{"formula": "AlCsPo2", "sg": "C2/c", "xc": "r²SCAN+SOC", "valence spin splitting [meV]": 0.00, "valence spin splitting coefficient α [eV Å]": 0.00, "conduction spin splitting [meV]": 0.00, "conduction spin splitting coefficient α [eV Å]": 0.00}
{"formula": "MgTi", "sg": "Cmme", "xc": "r²SCAN", "plasma frequency [eV]": 3.47, "rms Fermi velocity [×10⁵ m/s]": 4.31, "resistivity times mean free path [×10⁻¹⁶ Ω m²]": 20.9, "lowest plasma frequency [eV]": 2.56, "highest plasma frequency [eV]": 3.94, "resistivity times mean free path along best axis [×10⁻¹⁶ Ω m²]": 15.4}
{"formula": "ZrSiO4", "sg": "I41/amd", "xc": "vdW-DF-cx", "lattice constant a [Å]": 6.623, "lattice constant c [Å]": 6.002, "expt.": "a = 6.6, c = 5.98 Å (zircon)"}
{"formula": "BaIrLa", "sg": "R-3m", "xc": "r²SCAN+rVV10", "layer thickness between outermost nuclei [Å]": 3.10, "layer strain when freed [%]": 0.3, "layer spacing in the crystal [Å]": 7.04, "shortest contact between layers [Å]": 4.36}
{"formula": "CsGeKS2Te", "sg": "C2/m", "xc": "r²SCAN+rVV10 shifted to the HSE06 gap", "refractive index at long wavelengths": 2.08, "electronic permittivity": 4.34, "refractive index at 589 nm": 2.19, "birefringence at long wavelengths": 0.254, "birefringence at 589 nm": 0.340, "onset of direct absorption at 1 per μm [eV]": 2.78}
{"formula": "Au3Ge4La2Pd", "sg": "P-4m2", "xc": "r²SCAN", "electrons per atom (filled shells, La 5d)": 2.1, "band centre from the Fermi level (filled shells, La 5d) [eV]": -2.64, "electrons per atom (filled shells, La 4f)": 0.2, "band centre from the Fermi level (filled shells, La 4f) [eV]": -1.94, "electrons per atom (filled shells, Pd 4d)": 9.3, "band centre from the Fermi level (filled shells, Pd 4d) [eV]": -3.13}
{"formula": "MoO", "sg": "Pm-3m", "case": "double counting: following, bands: r2scan, kelvin: 600", "xc": "r²SCAN+DMFT at 600 K", "magnetic ions' share of the states at the poorer edge of the gap by DMFT, taken as 0 if there is no gap or a wide band sets it [%]": 0.00}
{"formula": "Rb2S4TmY", "sg": "P2/m", "xc": "r²SCAN+rVV10 shifted to the HSE06 gap", "refractive index at long wavelengths": 2.14, "electronic permittivity": 4.59, "refractive index at 589 nm": 2.24, "birefringence at long wavelengths": 0.078, "birefringence at 589 nm": 0.098, "Abbe number": 16}